DFT (r2SCAN) gives Mg4MnB10 (No. 191) a mean Bader charge (Mg) of 1.67 e, a mean Bader charge (Mn) of 1.07 e and a mean Bader charge (B) of -0.78 e.
DFT (r2SCAN) predicts that Sr2PdGa7 (P-4m2) has a mean Bader charge (Sr) of 1.37 e, a mean Bader charge (Pd) of -0.82 e and a mean Bader charge (Ga) of -0.28 e.